{"compound": "Mn5AuS8", "space_group": "F-43m", "method": "r2SCAN", "m(Au) [μB]": -0.16}